DFT-r2SCAN gives Hf2ScN3 (P-3m1, no. 164) a tensile strain at the peak stress of 18 % and an ideal tensile strength along c of 58.9 GPa.